Simulation summary

GGA-PBEsol run on Cd5HgS5Te (P3m1) finished: G_VRH = 15.44 GPa, Hill-averaged Young's modulus = 42.46 GPa, elastic stiffness coefficient c11 = 78.60 GPa, elastic stiffness coefficient c12 = 49.08 GPa, elastic stiffness coefficient c13 = 40.99 GPa, elastic stiffness coefficient c33 = 89.10 GPa
r2SCAN meta-GGA run on KSnAlF6 (P1) finished: G_VRH = 15.13 GPa, Hill-averaged Young's modulus = 38.09 GPa, Poisson's ratio (Voigt–Reuss–Hill average) = 0.258, longitudinal wave speed c_L in a polycrystal = 3.473 km s⁻¹, polycrystalline transverse sound velocity = 1.983 km s⁻¹, elastic Debye temperature θ_D = 270.1 K
MACE-MPA-0 (machine-learned potential) run on GaB5P6 (P3m1) finished: G_VRH = 74.59 GPa, Hill-averaged Young's modulus = 188.4 GPa, elastic stiffness coefficient c11 = 220.9 GPa, elastic stiffness coefficient c12 = 76.43 GPa, elastic stiffness coefficient c13 = 72.39 GPa, elastic stiffness coefficient c33 = 322.3 GPa
PET-MAD-S 1.6+D3(BJ) (machine-learned potential) run on SnPt2S3Se3 (P3m1) finished: G_VRH = 30.48 GPa, Hill-averaged Young's modulus = 76.06 GPa, elastic stiffness coefficient c11 = 155.0 GPa, elastic stiffness coefficient c12 = 49.14 GPa, elastic stiffness coefficient c13 = 22.47 GPa, elastic stiffness coefficient c33 = 45.01 GPa
PET-OMat-S (machine-learned potential) run on InAl2NP2 (P3m1) finished: G_VRH = 30.77 GPa, Hill-averaged Young's modulus = 82.22 GPa, elastic stiffness coefficient c11 = 109.6 GPa, elastic stiffness coefficient c12 = 66.10 GPa, elastic stiffness coefficient c13 = 54.66 GPa, elastic stiffness coefficient c33 = 198.1 GPa
MACE-MPA-0 (machine-learned potential) run on BeCdSn2As4 (I-42m) finished: G_VRH = 22.03 GPa, Hill-averaged Young's modulus = 58.66 GPa, elastic stiffness coefficient c11 = 80.18 GPa, elastic stiffness coefficient c12 = 48.99 GPa, elastic stiffness coefficient c13 = 48.22 GPa, elastic stiffness coefficient c33 = 71.41 GPa
SevenNet-l3i5 (machine-learned potential) run on Au4In3Sn2Sb (P3m1) finished: G_VRH = 6.09 GPa, Hill-averaged Young's modulus = 17.71 GPa, elastic stiffness coefficient c11 = 70.58 GPa, elastic stiffness coefficient c12 = 59.09 GPa, elastic stiffness coefficient c13 = 59.16 GPa, elastic stiffness coefficient c33 = 82.35 GPa
PET-OMAD-S (machine-learned potential) run on SrCaB4C4 (P4/mcc) finished: G_VRH = 92.43 GPa, Hill-averaged Young's modulus = 225.9 GPa, maximum zone-centre phonon frequency ω_max of the modelled cell = 1286 1/cm, energy relative to the ordered I422 structure = -1.597 meV per atom, Poisson's ratio (Voigt–Reuss–Hill average) = 0.222, longitudinal wave speed c_L in a polycrystal = 8.849 km s⁻¹
MACE-MPA-0 (machine-learned potential) run on Ca6SnSiO2 (I4/mmm) finished: G_VRH = 43.59 GPa, Hill-averaged Young's modulus = 104.7 GPa, maximum zone-centre phonon frequency ω_max of the modelled cell = 349.1 1/cm, Poisson's ratio (Voigt–Reuss–Hill average) = 0.201, longitudinal wave speed c_L in a polycrystal = 6.136 km s⁻¹, polycrystalline transverse sound velocity = 3.756 km s⁻¹
SevenNet-l3i5 (machine-learned potential) run on Na4H2O2BrCl (Pm) finished: G_VRH = 9.22 GPa, Hill-averaged Young's modulus = 24.53 GPa, maximum zone-centre phonon frequency ω_max of the modelled cell = 3713 1/cm, energy of mixing ΔE_mix (reference states: Na2HOCl and Na2HOBr, both in space group P21/m) = 2.359 meV per atom, Poisson's ratio (Voigt–Reuss–Hill average) = 0.331, longitudinal wave speed c_L in a polycrystal = 3.914 km s⁻¹
PET-OMat-S (machine-learned potential) run on GdRuPd (Imma) finished: G_VRH = 53.93 GPa, Hill-averaged Young's modulus = 143.9 GPa, maximum zone-centre phonon frequency ω_max of the modelled cell = 248.1 1/cm, Poisson's ratio (Voigt–Reuss–Hill average) = 0.334, longitudinal wave speed c_L in a polycrystal = 4.458 km s⁻¹, polycrystalline transverse sound velocity = 2.226 km s⁻¹
PET-OMAD-S (machine-learned potential) run on Li2MgPbSe3S (P1) finished: G_VRH = 12.35 GPa, Hill-averaged Young's modulus = 32.75 GPa, Poisson's ratio (Voigt–Reuss–Hill average) = 0.326, longitudinal wave speed c_L in a polycrystal = 3.350 km s⁻¹, polycrystalline transverse sound velocity = 1.703 km s⁻¹, elastic Debye temperature θ_D = 194.1 K
PET-OMat-S (machine-learned potential) run on SnGe5C2 (Pmm2) finished: G_VRH = 56.02 GPa, Hill-averaged Young's modulus = 137.3 GPa, Poisson's ratio (Voigt–Reuss–Hill average) = 0.225, calculated Vickers hardness (empirical relation) = 8.459 GPa, longitudinal wave speed c_L in a polycrystal = 5.296 km s⁻¹, polycrystalline transverse sound velocity = 3.153 km s⁻¹
PET-OMat-S (machine-learned potential) run on Ti5Rh4Co (P4/mmm) finished: G_VRH = 53.44 GPa, Hill-averaged Young's modulus = 145.8 GPa, elastic stiffness coefficient c11 = 261.1 GPa, elastic stiffness coefficient c12 = 121.3 GPa, elastic stiffness coefficient c13 = 151.0 GPa, elastic stiffness coefficient c33 = 233.9 GPa
PET-OMAD-S (machine-learned potential) run on LaScGa2 (Fm-3m) finished: G_VRH = 24.82 GPa, Hill-averaged Young's modulus = 66.36 GPa, elastic stiffness coefficient c11 = 81.56 GPa, elastic stiffness coefficient c12 = 60.83 GPa, elastic stiffness coefficient c44 = 43.94 GPa, Poisson's ratio (Voigt–Reuss–Hill average) = 0.337
MACE-MPA-0 (machine-learned potential) run on V3Mo3Sn2 (R32) finished: G_VRH = 81.65 GPa, Hill-averaged Young's modulus = 211.9 GPa, elastic stiffness coefficient c11 = 269.9 GPa, elastic stiffness coefficient c12 = 116.7 GPa, elastic stiffness coefficient c13 = 131.6 GPa, elastic stiffness coefficient c33 = 270.7 GPa
PET-OMAD-S (machine-learned potential) run on CaPb2S3 (I4/mmm) finished: G_VRH = 26.47 GPa, Hill-averaged Young's modulus = 68.30 GPa, elastic stiffness coefficient c11 = 91.93 GPa, elastic stiffness coefficient c12 = 55.23 GPa, elastic stiffness coefficient c13 = 16.48 GPa, elastic stiffness coefficient c33 = 128.6 GPa
PET-OMat-S (machine-learned potential) run on CoNiFe6 (Cmmm) finished: G_VRH = 63.42 GPa, Hill-averaged Young's modulus = 167.5 GPa, Poisson's ratio (Voigt–Reuss–Hill average) = 0.321, longitudinal wave speed c_L in a polycrystal = 5.409 km s⁻¹, polycrystalline transverse sound velocity = 2.779 km s⁻¹, elastic Debye temperature θ_D = 411.2 K
MACE-MPA-0 (machine-learned potential) run on B7N5As2 (I-4m2) (remark: doubtful: it relaxed to a cell whose proportions differ from the given one's by over 8%) finished: G_VRH = 183.5 GPa, Hill-averaged Young's modulus = 451.4 GPa, elastic stiffness coefficient c11 = 471.8 GPa, elastic stiffness coefficient c12 = 147.6 GPa, elastic stiffness coefficient c13 = 187.0 GPa, elastic stiffness coefficient c33 = 531.6 GPa
GGA-PBEsol run on NaBaZnSb (F-43m), at the lattice parameters of NaBaHgSb finished: G_VRH = 12.00 GPa, Hill-averaged Young's modulus = 30.87 GPa, elastic stiffness coefficient c11 = 41.47 GPa, elastic stiffness coefficient c12 = 15.34 GPa, elastic stiffness coefficient c44 = 11.34 GPa
PET-OMat-S (machine-learned potential) run on Fe2Rh6Al3Ga (I4mm) finished: G_VRH = 84.87 GPa, Hill-averaged Young's modulus = 220.8 GPa, maximum zone-centre phonon frequency ω_max of the modelled cell = 340.9 1/cm, energy of mixing ΔE_mix (reference states: FeRh3Al2 and FeRh3Ga2, both in space group P4/mmm) = 0.702 meV per atom, Poisson's ratio (Voigt–Reuss–Hill average) = 0.301, longitudinal wave speed c_L in a polycrystal = 5.769 km s⁻¹
PET-OMAD-S+D3(BJ) (machine-learned potential) run on CaCdAg4S4 (C2/m) finished: G_VRH = 19.93 GPa, Hill-averaged Young's modulus = 55.26 GPa, Poisson's ratio (Voigt–Reuss–Hill average) = 0.386, longitudinal wave speed c_L in a polycrystal = 4.121 km s⁻¹, polycrystalline transverse sound velocity = 1.774 km s⁻¹, elastic Debye temperature θ_D = 224.9 K
SevenNet-l3i5 (machine-learned potential) run on Sc4CS2 (Cmmm) finished: G_VRH = 44.40 GPa, Hill-averaged Young's modulus = 110.2 GPa, Poisson's ratio (Voigt–Reuss–Hill average) = 0.241, longitudinal wave speed c_L in a polycrystal = 6.304 km s⁻¹, polycrystalline transverse sound velocity = 3.683 km s⁻¹, elastic Debye temperature θ_D = 459.4 K
GGA-PBEsol run on Ag2CdSiS2Te2 (Fmm2) finished: G_VRH = 15.18 GPa, Hill-averaged Young's modulus = 41.66 GPa, maximum zone-centre phonon frequency ω_max of the modelled cell = 443.0 1/cm, Poisson's ratio (Voigt–Reuss–Hill average) = 0.373, longitudinal wave speed c_L in a polycrystal = 3.706 km s⁻¹, polycrystalline transverse sound velocity = 1.670 km s⁻¹